Computed values

* V₂MoRu (space group Fm3̄m): r2SCAN formation energy relative to the convex hull 0.0 meV atom⁻¹, cohesive energy 5.63 eV per atom, density of states at the Fermi energy 0.34 per eV per atom, bare Sommerfeld coefficient 3.20 mJ/(mol K²), density 9.02 g/cc
* V₄WIr₅ (space group P4/mmm): r2SCAN formation energy relative to the convex hull 44 meV atom⁻¹, cohesive energy 6.73 eV per atom, density of states at the Fermi energy 0.83 per eV per atom, bare Sommerfeld coefficient 19.6 mJ/(mol K²), density 16.06 g/cc, heat of formation with spin-orbit effects included -0.499 eV per atom
* NbIrZn (space group Cmcm): r2SCAN formation energy relative to the convex hull 0.0 meV atom⁻¹, cohesive energy 5.49 eV per atom, density of states at the Fermi energy 0.46 per eV per atom, bare Sommerfeld coefficient 3.27 mJ/(mol K²), density 12.33 g/cc, heat of formation with spin-orbit effects included -0.484 eV per atom
* Y₄PdIn₁₂ (space group Im3̄m): r2SCAN formation energy relative to the convex hull 34 meV atom⁻¹, cohesive energy 3.44 eV per atom, density of states at the Fermi energy 0.22 per eV per atom, bare Sommerfeld coefficient 8.7 mJ/(mol K²), density 7.46 g/cc
* AuTaS2 (space group P63/mmc): r2SCAN formation energy relative to the convex hull 0.0 meV atom⁻¹, cohesive energy 5.22 eV per atom, density of states at the Fermi energy 0.09 per eV per atom, bare Sommerfeld coefficient 0.84 mJ/(mol K²), density 9.89 g/cc, heat of formation with spin-orbit effects included -0.888 eV per atom
* LaRuGe2 (space group P21/m): r2SCAN formation energy relative to the convex hull 3 meV atom⁻¹, cohesive energy 5.25 eV per atom, density of states at the Fermi energy 0.37 per eV per atom, bare Sommerfeld coefficient 3.48 mJ/(mol K²), density 7.74 g/cc
* Mg₆Ge₂Si (space group P6̄2m): r2SCAN formation energy relative to the convex hull 97 meV atom⁻¹, cohesive energy 2.73 eV per atom, density of states at the Fermi energy 0.14 per eV per atom, bare Sommerfeld coefficient 3.06 mJ/(mol K²), density 2.98 g/cc
* Zr₃Ru₃Ge₂B (space group P6̄2m): r2SCAN formation energy relative to the convex hull 13 meV atom⁻¹, cohesive energy 6.38 eV per atom, density of states at the Fermi energy 0.35 per eV per atom, bare Sommerfeld coefficient 7.47 mJ/(mol K²), density 8.79 g/cc
* Ti₄MoCu (space group P4/mmm): r2SCAN formation energy relative to the convex hull 81 meV atom⁻¹, cohesive energy 4.73 eV per atom, density of states at the Fermi energy 1.29 per eV per atom, bare Sommerfeld coefficient 18.30 mJ/(mol K²), density 6.18 g/cc
* Ba2LaTi3O9 (space group Cmmm): r2SCAN+U formation energy relative to the convex hull 0.0 meV atom⁻¹, density of states at the Fermi energy 0.15 per eV per atom, bare Sommerfeld coefficient 5.4 mJ/(mol K²), density 6.16 g/cc
* BaSrMg (space group Pnma): r2SCAN formation energy relative to the convex hull 33 meV atom⁻¹, density of states at the Fermi energy 0.85 per eV per atom, bare Sommerfeld coefficient 6.00 mJ/(mol K²), density 2.95 g/cc
* Y₃Al (space group P6₃/mmc): r2SCAN formation energy relative to the convex hull 43 meV atom⁻¹, cohesive energy 4.20 eV per atom, density of states at the Fermi energy 0.92 per eV per atom, bare Sommerfeld coefficient 8.68 mJ/(mol K²), density 4.42 g/cc
* Sc₂CoAu (space group P4/mmm): r2SCAN formation energy relative to the convex hull 0.0 meV atom⁻¹, cohesive energy 4.66 eV per atom, density of states at the Fermi energy 0.43 per eV per atom, bare Sommerfeld coefficient 4.08 mJ/(mol K²), density 8.20 g/cc, heat of formation with spin-orbit effects included -0.622 eV per atom
* Ti₅WC₆ (space group C2/m): r2SCAN formation energy relative to the convex hull 0.0 meV atom⁻¹, cohesive energy 7.29 eV per atom, density of states at the Fermi energy 0.28 per eV per atom, bare Sommerfeld coefficient 8.0 mJ/(mol K²), density 6.77 g/cc, heat of formation with spin-orbit effects included -0.865 eV per atom
* Pd₁₂CuZn₃ (space group P4/mmm): r2SCAN formation energy relative to the convex hull 35 meV atom⁻¹, cohesive energy 3.85 eV per atom, density of states at the Fermi energy 1.00 per eV per atom, bare Sommerfeld coefficient 37.8 mJ/(mol K²), density 11.06 g/cc
* TaMoC (space group P4/nmm): r2SCAN formation energy relative to the convex hull 3 meV atom⁻¹, cohesive energy 7.53 eV per atom, density of states at the Fermi energy 0.56 per eV per atom, bare Sommerfeld coefficient 3.96 mJ/(mol K²), density 12.44 g/cc, heat of formation with spin-orbit effects included -0.460 eV per atom
* Ba₃BiFe₂O₉ (space group P3̄m1): r2SCAN+U formation energy relative to the convex hull 28 meV atom⁻¹, density of states at the Fermi energy 0.07 per eV per atom, bare Sommerfeld coefficient 2.6 mJ/(mol K²), density 7.17 g/cc, heat of formation with spin-orbit effects included -2.129 eV per atom
* Ni₂CuGa (space group Pmmn): r2SCAN formation energy relative to the convex hull 15 meV atom⁻¹, cohesive energy 4.26 eV per atom, density of states at the Fermi energy 0.42 per eV per atom, bare Sommerfeld coefficient 3.96 mJ/(mol K²), density 9.19 g/cc
* Fe₂RuGa (space group P4/mmm): r2SCAN formation energy relative to the convex hull 46 meV atom⁻¹, cohesive energy 4.75 eV per atom, density of states at the Fermi energy 0.47 per eV per atom, bare Sommerfeld coefficient 4.40 mJ/(mol K²), density 9.01 g/cc
* Y₂FeIrGa₄ (space group Amm2): r2SCAN formation energy relative to the convex hull 94 meV atom⁻¹, cohesive energy 4.55 eV per atom, density of states at the Fermi energy 0.50 per eV per atom, bare Sommerfeld coefficient 9.52 mJ/(mol K²), density 8.11 g/cc, heat of formation with spin-orbit effects included -0.620 eV per atom
* Zn₂Ga₃Al₂ (space group Immm): r2SCAN formation energy relative to the convex hull 100 meV atom⁻¹, cohesive energy 2.56 eV per atom, density of states at the Fermi energy 0.30 per eV per atom, bare Sommerfeld coefficient 4.90 mJ/(mol K²), density 5.44 g/cc
* GaTh₄Se₃ (space group Pm3̄m): r2SCAN+rVV10 formation energy relative to the convex hull 0.0 meV atom⁻¹, cohesive energy 6.05 eV per atom, density of states at the Fermi energy 0.77 per eV per atom, bare Sommerfeld coefficient 14.40 mJ/(mol K²), density 9.65 g/cc, heat of formation with spin-orbit effects included -1.480 eV per atom
* WPt (space group Pmma): r2SCAN formation energy relative to the convex hull 18 meV atom⁻¹, cohesive energy 7.07 eV per atom, density of states at the Fermi energy 0.60 per eV per atom, bare Sommerfeld coefficient 2.80 mJ/(mol K²), density 20.63 g/cc, heat of formation with spin-orbit effects included -0.225 eV per atom
* LaCuGa (space group Pnma): r2SCAN formation energy relative to the convex hull 9 meV atom⁻¹, cohesive energy 4.05 eV per atom, density of states at the Fermi energy 0.58 per eV per atom, bare Sommerfeld coefficient 4.14 mJ/(mol K²), density 7.22 g/cc